Simulation summary

At the r2SCAN+SOC level, Fr5AuH4 (Immm) shows a valence-band spin splitting of 0.00 meV, a valence-band linear Rashba/Dresselhaus spin-splitting coefficient of 0.00 eV Å, a conduction-band spin splitting of 0.00 meV and a linear spin-splitting coefficient of the conduction band of 0.00 eV Å.
At the DFT (r2SCAN) level, BaAg2Au2 (I4/mmm) shows a zz component of the Ba electric-field-gradient tensor in its principal axis system of 3.70 ×10²¹ V/m², an asymmetry parameter η of the Ba EFG tensor of 0.00, a magnitude of the Ba quadrupole coupling constant of 21.1 MHz, a highest zero-field quadrupole resonance frequency of the Ba nuclei of 10.6 MHz, a zz component of the Ag electric-field-gradient tensor in its principal axis system of 4.15 ×10²¹ V/m² and an asymmetry parameter η of the Ag EFG tensor of 0.00.
According to DFT-PBEsol, RbCaH3 (Pm-3m) (+0.8% biaxial strain in the (001) plane) has a calculated smallest valence-to-conduction band gap at the same k-point of 3.045 eV.
At the r2SCAN+rVV10 level, melt-quenched amorphous Sn15Ge20As30Te35 (at.%) (remark: a learned potential made the glass; this method failed its lab check; its conductivities tend to be low) shows an Allen-Feldman thermal conductivity at 600 K of 0.158 W/m-K.
According to DFT-PBEsol, the (111) Hf4NiGa surface (P4/mcc) (ISPIN = 1) has an electron work function of 3.8 eV.
According to HSE06+SOC, the CdTe–Cd0.6875Mg0.3125Se0.125Te0.875 heterointerface, coherently strained to (001)-oriented CdTe has a conduction band offset of Cd0.6875Mg0.3125Se0.125Te0.875 with respect to CdTe of 0.113 eV, a valence band offset of CdTe with respect to Cd0.6875Mg0.3125Se0.125Te0.875 of 0.199 eV, a calculated energy gap of CdTe of 1.266 eV and a calculated energy gap of Cd0.6875Mg0.3125Se0.125Te0.875 of 1.578 eV.
According to HSE06+SOC, In0.6875Ga0.3125As/In0.1875Al0.75Ga0.0625As0.5Sb0.5 on In0.75Al0.25As(001) has a conduction band offset of In0.1875Al0.75Ga0.0625As0.5Sb0.5 with respect to In0.6875Ga0.3125As of 1.19 eV, a valence band offset of In0.6875Ga0.3125As with respect to In0.1875Al0.75Ga0.0625As0.5Sb0.5 of -0.00257 eV, a calculated energy gap of In0.6875Ga0.3125As of 0.405 eV and a calculated energy gap of In0.1875Al0.75Ga0.0625As0.5Sb0.5 of 1.59 eV.
At the DFT (r2SCAN) level, Sr12Zn6Al (Im-3) shows a zz component of the Sr electric-field-gradient tensor in its principal axis system of 2.93 ×10²¹ V/m², an asymmetry parameter η of the Sr EFG tensor of 0.31, a magnitude of the Sr quadrupole coupling constant of 21.6 MHz, a highest zero-field quadrupole resonance frequency of the Sr nuclei of 3.58 MHz, a zz component of the Zn electric-field-gradient tensor in its principal axis system of 3.63 ×10²¹ V/m² and an asymmetry parameter η of the Zn EFG tensor of 0.70.
At the DFT (r2SCAN) level, SrNiRuGa2 (I-4m2) shows a shear modulus of 40.7 GPa, an elastic modulus of 102 GPa, a lateral contraction ratio ν of 0.25, a D_calc of 6.84 g cm⁻³, a B of 67.0 GPa and a universal elastic anisotropy index of 0.36.
At the r2SCAN+rVV10 level, In2SBr (C2/m) shows a dNN(In–S) of 2.53 Å and a dNN(In–Br) of 3.01 Å.
At the rVV10 level, Ge2In2S5 (P-3m1) shows a bulk modulus K of 40 GPa.
According to DFT (r2SCAN), La6MnTe2 (P-62m) has a shear modulus of 20 GPa and an elastic modulus of 51 GPa.